First-principles data

hexagonal SnC [No. 186] by PET-OMAD-S (machine-learned potential) -> cell volume V (Z = 4) 127.5 Å³, volume per atom 15.94 Å³
trigonal SiGe7 [No. 156] by GFN1-xTB (tight binding) -> cell volume V 192.1 Å³, number of formula units Z 1
Ga4AlPN3Sb [Cm] by PET-MAD-S 1.6 (machine-learned potential) -> cell volume V 307.1 Å³, number of formula units Z 2
SrCaRh4 [F-43m] by DFT (r2SCAN) -> cell volume V 439.0 Å³, number of formula units Z 4
hexagonal SrAu3Ga2 [No. 191] by hybrid DFT (HSE06) -> cell volume V 124.8 Å³, number of atoms in the cell 6
triclinic CuMn2(PO4)3 [No. 2] by r2SCAN+U -> cell volume V (36 atoms) 416.2 Å³, volume per atom 11.56 Å³
orthorhombic Ni5Pd3Cu4Sn4 [No. 47] by DFT (PBEsol) -> cell volume V (16 atoms) 219.6 Å³
CaAl2PbSi [P3m1] by MACE-MPA-0 (machine-learned potential) -> cell volume V 121.4 Å³, number of formula units Z 1
Pd2GaTe [P21/c] by r2SCAN+rVV10 -> cell volume V 299.4 Å³, number of atoms in the cell 16, volume per atom 18.71 Å³
trigonal LiCrSe2 [No. 164] by DFT (PBEsol) -> cell volume V (Z = 1) 70.84 Å³
tetragonal La5SbAs4 [No. 129] by r2SCAN+rVV10 -> cell volume V (20 atoms) 610.6 Å³
SrPb4Se2S3 [Immm] by DFT (PBEsol) -> cell volume V 540.1 Å³, number of atoms in the cell 20, volume per atom 27.01 Å³